Simulation summary

formula  symmetry  method  result
BaTeO2F4  Cm  r²SCAN  unit cell volume 240.8 Å³; number of atoms in the cell 16; volume per atom 15.05 Å³
ordered CrTeBr$_{0.5}$I$_{0.5}$  Pmm2, #25  r²SCAN+D3(BJ)  unit cell volume 168.6 Å³; number of atoms in the cell 6
Ga3Al3Sb2PAs3  Cm  PET-OMAD-S (machine-learned potential)  unit cell volume (Z = 2) 578.7 Å³
Fe2ZrAl  Fm-3m  r²SCAN  unit cell volume 236.5 Å³; number of atoms in the cell 16; volume per atom 14.78 Å³
Ti6InGa  Fm-3m  r²SCAN  unit cell volume 550.1 Å³; number of atoms in the cell 32
GaTaV  Imma, #74  r²SCAN+SOC  unit cell volume 181.0 Å³; number of atoms in the cell 12
alpha-Sn  -  AM05  unit cell volume (8 atoms) 281.9 Å³; volume per atom 35.23 Å³
Ag$_{3}$Al  R-3m, #166  r²SCAN  unit cell volume (hexagonal axes, 12 atoms) 201.8 Å³
O$_{4}$SiSn  Pmn2$_{1}$, #31  PBE+U  unit cell volume 122.8 Å³; number of formula units Z 2
alpha-P$_{4}$S$_{3}$  Pnma, #62  HSE  unit cell volume 1761 Å³; number of atoms in the cell 56; volume per atom 31.45 Å³
Ga$_{3}$Ge  Fm-3m, #225  r²SCAN  unit cell volume (16 atoms) 293.6 Å³; volume per atom 18.35 Å³
GaInY$_{3}$  Fmm2, #42  r²SCAN  unit cell volume 4302 Å³; number of formula units Z 32